crystal	symmetry	theory	d(log moment)/d(log volume)	hydrostatic bulk modulus [GPa]
hafnium iron antimonide Hf₂FeSb	P2₁/m	r²SCAN	1.67	119